formula	symmetry	method	result
Hf₃Sc₃Ru₄Ir₂	#123	r²SCAN	volume of the unit cell (12 atoms) 200.0 Å³; volume per atom 16.67 Å³
Cu₂ZnSiS₄	#31	HSE06+D3	unit-cell volume (16 atoms) 281.0 Å³; volume per atom 17.56 Å³
PtTe	#194	PET-OMat-S (machine-learned potential)	cell volume (4 atoms) 88.96 Å³
Ca₂Ga₃Ge	#8	PET-OMAD-S (machine-learned potential)	volume of the conventional unit cell 247.3 Å³; number of formula units Z 2